Computed values

Task: estimate the DFT-r2SCAN result for rhombohedral LTP.
Answer: density 2.94 g/cm³, energy above competing phases -14 meV/atom and cohesive energy 5.84 eV/atom

Q: What does DFT-r2SCAN give for Ba3Bi2TeO9 [P-3c1]?
A: The density is 7.39 g/cm³.

Task: estimate the r2SCAN+SOC result for the Ca-Al-La-Ag compound CaAlLaAg [P4mm] (on the lattice of CaMgLaAg) (remark: doubtful).
Answer: density of states within about 0.2 eV of the Fermi level 0.657 states/eV per atom and mean Fermi velocity 2.736 10⁵ m/s

Task: estimate the r2SCAN+rVV10 result for Pu4C2Br5 [C2/m].
Answer: electrons per atom (filled shells, Pu 6d) 2.0, electrons per atom (filled shells, Pu 5f) 5.4, band centre from the Fermi level (filled shells, Pu 5f) -1.28 eV, electrons per atom (filled shells, C 2p) 3.0, band centre from the Fermi level (filled shells, C 2p) -3.98 eV and electrons per atom (filled shells, Br 4p) 5.1